DFT results

Ti6Zn4AlCd [No. 12] by DFT-r2SCAN (remark: doubtful) → shear modulus (Hill average) 63.98 GPa, Young's modulus (Hill average) 161.2 GPa, highest zone-centre vibration of the computed cell 339.6 cm⁻¹, energy of mixing from Ti3Zn2Cd and Ti3Zn2Al in the Cmmm structure -14.89 meV/atom, Poisson's ratio (Hill average) 0.260, longitudinal speed of sound in a polycrystal 5.767 km/s